a model fitted to full electron-phonon transport (PBEsol, on bands fitted to HSE06's, with spin-orbit coupling) predicts that MgCd3S4 in P-43m has a best power factor with holes, as a mean over directions, by a model fitted to full matrix elements of 10 μW/(cm K²).